Crystal & Symmetry & Case & Method & Remark & Result & experiment \\
\hline
intermetallic Ti4Mn & I4/m, no. 87 & - & DFT (r2SCAN) & - & elastic constant (C16) 26.7 GPa & - \\
intermetallic TiWPtAl3 & Amm2, no. 38 & -2% uniaxial deformation along [010] & DFT (r2SCAN) & - & lowest optical phonon at the zone centre (negative if imaginary) 109.9 cm⁻¹ & - \\
rosiaite-type CaSb2O6 & - & O monovacancy (V(O)) & DD-RSH-CAM & further charges may be stable & transition level above valence band (+2/0) 4.08 eV; transition level below conduction band (+2/0) 2.62 eV; transition level above valence band (0/-1) 6.01 eV; transition level below conduction band (0/-1) 0.68 eV; transition level above valence band (-1/-2) 6.44 eV & - \\
YRhNpO6 & P-31c & - & DFT (r2SCAN) & - & sizes of spin moments (with spin-orbit coupling, Np) 0.97 μB; net spin moment (with spin-orbit coupling) 0.94 μB per formula unit & - \\
intermetallic YbOs2 & P6_3/mmc, no. 194 & Sr substitutional on Yb (Sr(Yb)), site fraction 1/12 & DFT-PBEsol & - & density of states within about 0.4 eV of the Fermi level 2.797 states/eV per atom & - \\
a-Ge6Sb24Se70 (at.%) & - & - & r2SCAN with HSE06's shift & a learned potential made the glass & refractive index at 1550 nm 3.026 & - \\
intermetallic MgAg3Ga3 & R-3, no. 148 & - & DFT (r2SCAN) & - & permittivity at 633 nm (ε1) 3.9; permittivity at 633 nm (ε2) 31 & - \\
CuZn4(TeO3)4Cl2 & P-1, no. 2 & - & DFT (r2SCAN) & - & electron effective mass 32.00 electron masses & - \\
chromium nitride (CrN) & P6_3mc, no. 186 & - & MACE-MPA-0 (machine-learned potential) & - & formation energy -0.50 eV per atom & CrN (rock salt (B1), Fm-3m): formation enthalpy -28.2 kcal/mol (298 K) \\
intermetallic SrMgAu & P-62m, no. 189 & - & DFT (r2SCAN) & - & bulk modulus 44 GPa & - \\
Ba2BiSbO6 & R-3, no. 148 & (0001)-plane biaxial strain: +0.5% & PET-MAD-S 1.6 (machine-learned potential) & - & energy relative to the unstrained cell 0.539 meV/atom; mean in-plane stress, positive in tension 1.080 GPa & - \\
ordered Sr0.5Ca0.5RuO3 & Pmc2_1, no. 26 & - & DFT (r2SCAN) & - & resistivity times mean free path along worst axis 27.7 ×10⁻¹⁶ Ω m²; spin polarisation of current -100 % & - \\
cobalt tin sulfide (Co4SnS8) & F-43m, no. 216 & 119Sn Mössbauer spectrum & DFT (r2SCAN) & - & isomer shift against CaSnO3 or SnO2 (Sn) 1.67 mm/s; quadrupole splitting (Sn) 0.00 mm/s & - \\
ordered TiPtGe0.75Si0.25 & Pmm2, no. 25 & - & WC & - & computed smallest direct gap 0.878 eV & - \\
Re3Ir/SiO2 & - & - & r2SCAN with HSE06 band edges & a learned potential made the glass; doubtful & hole barrier 4.754 eV & - \\
ordered Mg0.125Zn0.875S0.625Se0.375 & P3m1, no. 156 & - & DSH & - & computed smallest direct gap 3.268 eV & - \\